First-principles data

r²SCAN+SOC run on C16H8O10Sc2 [I4122, #98] finished: spin-orbit-induced spin splitting in the valence band = 0.00 meV, CB spin splitting = 0.00 meV
r²SCAN+rVV10 run on KGe3AsP2 [Pmc21] finished: average volume per atom = 26 A^3/atom